| compound | symmetry | system | method | result |
|---|---|---|---|---|
| monoclinic CoN4VW | P2/m, #10 | - | r2SCAN meta-GGA | calculated density 7.97 g/cm^3; cohesive energy of the solid 5.45 eV/atom; density of states at the Fermi level 0.212 per eV per atom |
| MoN | P63/mmc | dilute V solute on Mo's site | r2SCAN meta-GGA | ΔH_sol at saturation -0.35 eV; misfit volume ΔV -3.2 Å³ per solute atom |
| Li2ZnSnSe4 | I-42m | - | r²SCAN+rVV10 | magnetic moment 0.00 Bohr magnetons per atom |
| trigonal BiCl6InSn | P-31c, #163 | - | r²SCAN+rVV10 | V/N 32.5 A^3/atom |
| monoclinic F5LiPt | C2/c, #15 | - | r2SCAN meta-GGA | density of states effective mass for electrons 4.8 m0; conduction band effective density of states N_c at 300 K 2.6e+20 cm^-3; energy of the next conduction band above the lowest one 1.93 eV; effective mass of a hole (m*_h) 7.5 m0; m*_DOS,h 6.6 m0; 300 K effective density of valence-band states N_V 4.2e+20 cm^-3 |
| GaInO3 II | - | missing gallium atom, optimal growth conditions for forming the defect | r²SCAN with HSE06 band edges | formation energy E_f of the defect with charge -3 for a Fermi level at the top of the valence band 12.19 eV |
| La8GaBi5 | I-4 | - | r²SCAN+rVV10 | mean La Bader volume 26.6 Å^3; mean Ga Bader volume 36.9 Å^3; mean Bi Bader volume 43.9 Å^3 |
| hexagonal AuInLa | P-62m, #189 | - | r2SCAN meta-GGA | principal EFG component V_zz at the La site -2.41 ×10²¹ V/m²; asymmetry parameter of the electric field gradient at La 0.49; modulus of the lanthanum nuclear quadrupole coupling e²Qq/h 12.0 MHz; highest La NQR frequency 2.51 MHz; principal EFG component V_zz at the In site 5.83 ×10²¹ V/m²; asymmetry parameter of the electric field gradient at In 0.03 |